Ag2CdAlTe4 (C2)
functional: r2SCAN
unit cell volume: 511.2 Å³
number of formula units Z: 2
volume per atom: 31.95 Å³

Hg3Zn2S5 (I-4m2)
functional: LAK
unit cell volume: 488.8 Å³
number of atoms in the cell: 20
volume per atom: 24.44 Å³

ScAlBr4Cl2 (P-1)
functional: PBE
unit cell volume: 213.2 Å³
number of formula units Z: 1

UCo2 (Fd-3m)
functional: r2SCAN
unit cell volume: 326.2 Å³
number of formula units Z: 8
volume per atom: 13.59 Å³

NaBiZr2O6 (R3)
functional: r2SCAN+D3(BJ)-ATM
unit cell volume (hexagonal axes, 30 atoms): 406.3 Å³

CaLa3Fe2Ti2P2N6 (P4mm)
functional: r2SCAN
unit cell volume (Z = 1): 244.0 Å³

ScInGaN3 (C2/m)
functional: PBE
unit cell volume (24 atoms): 274.8 Å³

AlTiO3 (R-3)
functional: r2SCAN
unit cell volume (hexagonal axes): 285.9 Å³
number of atoms in the cell: 30